First-principles data

Compound  Space group  Theory  Remark  Result  experimental value
Ca5SrS6  C2/m  r2SCAN  -  electronic contribution to the dielectric constant 4.54; ionic dielectric constant 6.47; index of refraction (n) 2.13; Δn 0.001; normal-incidence reflectivity from ε_∞ 0.130; α_el 37.0 Å³ per formula unit  -
MoSeS  P-3m1  r²SCAN and r²SCAN+rVV10  -  electronic contribution to the dielectric constant 12.3; ionic dielectric constant 0.21; index of refraction (n) 3.51; Δn 1.474; normal-incidence reflectivity from ε_∞ 0.310; α_el 11.1 Å³ per formula unit  -
AlYCO  P63mc  r2SCAN  -  electronic contribution to the dielectric constant 6.73; ionic dielectric constant 10.7; index of refraction (n) 2.59; Δn 0.344; normal-incidence reflectivity from ε_∞ 0.197; α_el 8.39 Å³ per formula unit  -
WTiMgBa3O9  P63mc  HSE06  -  electronic contribution to the dielectric constant 3.96; index of refraction (n) 1.99; Δn 0.007; normal-incidence reflectivity from ε_∞ 0.110; α_el 24.5 Å³ per formula unit  -
SrO2  Pnma  r2SCAN  -  electronic contribution to the dielectric constant 2.97; ionic dielectric constant 5.68; index of refraction (n) 1.72; Δn 0.132; normal-incidence reflectivity from ε_∞ 0.071; α_el 4.32 Å³ per formula unit  -
BaNd2CoS5  I4/mcm  HSE06  -  electronic contribution to the dielectric constant 6.45; index of refraction (n) 2.54; Δn 0.025; normal-incidence reflectivity from ε_∞ 0.189; α_el 32.3 Å³ per formula unit  -
SrCaTi2O6  Pmc21  r2SCAN  -  electronic contribution to the dielectric constant 5.44; index of refraction (n) 2.33; Δn 0.042; normal-incidence reflectivity from ε_∞ 0.160; α_el 16.5 Å³ per formula unit; highest longitudinal-optic (LO) polar mode frequency 806 cm⁻¹  -
pyrite-type CdS2  Pa-3  r2SCAN  -  electronic contribution to the dielectric constant 6.64; ionic dielectric constant 6.32; index of refraction (n) 2.58; Δn 0.000; normal-incidence reflectivity from ε_∞ 0.194; α_el 9.96 Å³ per formula unit  -
BeLiP  P4/nmm  r2SCAN  -  electronic contribution to the dielectric constant 7.49; ionic dielectric constant 7.08; index of refraction (n) 2.74; Δn 0.302; normal-incidence reflectivity from ε_∞ 0.216; α_el 6.38 Å³ per formula unit  -
SrZnB2O5  C2  PBE0  -  electronic contribution to the dielectric constant 2.73; frequency of the lowest Γ-point optical mode 103 cm⁻¹; maximum zone-center phonon frequency with LO-TO splitting 1517 cm⁻¹  -
rock-salt LiBr  Fm-3m  HSEsol  -  electronic contribution to the dielectric constant 3.33  electronic permittivity = 3.16 (square of refractive index)
SnAsO4F  Pnma  r2SCAN  -  electronic contribution to the dielectric constant 2.97; ionic dielectric constant 3.99; index of refraction (n) 1.72; Δn 0.102; normal-incidence reflectivity from ε_∞ 0.070; α_el 9.20 Å³ per formula unit  -
BaSr2MoN4  Pmn21  r2SCAN  -  electronic contribution to the dielectric constant 5.01; ionic dielectric constant 6.85; index of refraction (n) 2.24; Δn 0.046; normal-incidence reflectivity from ε_∞ 0.146; α_el 22.1 Å³ per formula unit  -
Cd4HgTe5  R3m  r²SCAN and r²SCAN+rVV10  -  electronic contribution to the dielectric constant 8.69; ionic dielectric constant 3.85; index of refraction (n) 2.95; Δn 0.077; normal-incidence reflectivity from ε_∞ 0.243; α_el 59.5 Å³ per formula unit  -
ZrCu2Ba2S5  C2/m  r2SCAN  -  electronic contribution to the dielectric constant 7.74; ionic dielectric constant 20.5; index of refraction (n) 2.78; Δn 0.412; normal-incidence reflectivity from ε_∞ 0.222; α_el 36.9 Å³ per formula unit  -
SnInCo3S2  R-3m  r2SCAN  -  electronic contribution to the dielectric constant 30.4; ionic dielectric constant 21.5; index of refraction (n) 5.51; Δn 1.845; normal-incidence reflectivity from ε_∞ 0.480; α_el 23.3 Å³ per formula unit  -
NbLi8O6  P-1  HSE06  -  electronic contribution to the dielectric constant 3.28; index of refraction (n) 1.81; Δn 0.025; normal-incidence reflectivity from ε_∞ 0.083; α_el 13.4 Å³ per formula unit  -
CaHfO3  R-3  HSE06  -  electronic contribution to the dielectric constant 3.51; index of refraction (n) 1.87; Δn 0.095; normal-incidence reflectivity from ε_∞ 0.092; α_el 7.33 Å³ per formula unit  -
Na5H7Se4O18  P-1  r2SCAN  has imaginary modes  electronic contribution to the dielectric constant 2.43; index of refraction (n) 1.56; Δn 0.065; normal-incidence reflectivity from ε_∞ 0.048; α_el 30.8 Å³ per formula unit; highest longitudinal-optic (LO) polar mode frequency 3651 cm⁻¹  -
AgLaBaTeSe2  Cmcm  r²SCAN and r²SCAN+rVV10  -  electronic contribution to the dielectric constant 6.49; ionic dielectric constant 8.27; index of refraction (n) 2.55; Δn 0.190; normal-incidence reflectivity from ε_∞ 0.190; α_el 29.0 Å³ per formula unit  -
NH4VO(PO4)·H2O  P21  HSE06  -  electronic contribution to the dielectric constant 2.71; index of refraction (n) 1.65; Δn 0.099; normal-incidence reflectivity from ε_∞ 0.060; α_el 11.7 Å³ per formula unit  -
CdZnS2  Pna21  HSE06  -  electronic contribution to the dielectric constant 5.13; index of refraction (n) 2.27; Δn 0.027; normal-incidence reflectivity from ε_∞ 0.150; α_el 12.3 Å³ per formula unit  -
triplite (Mn2PO4F)  -  HSE06  -  electronic contribution to the dielectric constant 2.82; index of refraction (n) 1.68; Δn 0.022; normal-incidence reflectivity from ε_∞ 0.064; α_el 8.64 Å³ per formula unit  -
Zr2Na4Ge3O12  R-3c  r2SCAN  -  electronic contribution to the dielectric constant 3.12; ionic dielectric constant 9.78; index of refraction (n) 1.77; Δn 0.049; normal-incidence reflectivity from ε_∞ 0.077; α_el 28.7 Å³ per formula unit  -